Computed values

We ran r2SCAN+rVV10 on SrSe4Br6 [P-1] and found that its closest Se–Se contact distance is 2.37 Å, its shortest Se–Br distance is 2.54 Å and its shortest Sr–Br distance is 2.96 Å.
When NaAg2AuS2 [C2/m] is calculated with DFT (r2SCAN), the max. Γ phonon freq. (computed cell) is 349.0 cm-1.
When the RuO2(110)/Ni3P(110) interface is calculated with r2SCAN+rVV10, the work of interfacial separation is 1.66 J m⁻², the d_min (film–substrate) is 1.67 Å and the contact potential difference is 0.61 eV.
We ran hybrid DFT (HSE06) on electrons in ErH3 [P-3c1] and found that its thermopower S with 1e+18 carriers/cm³ at 300 K is -282 uV/K, its thermopower S with 1e+19 carriers/cm³ at 300 K is -185 uV/K and its thermopower S with 1e+20 carriers/cm³ at 300 K is -56 uV/K.